DFT results

AsCu$_{3}$SSe$_{3}$ (Cm, #8) by DFT-r2SCAN → volume of the unit cell (Z = 2) 328.2 Å³
Ca2RuH6 (Fm-3m) by r2SCAN+rVV10 → volume of the unit cell (Z = 4) 366.1 Å³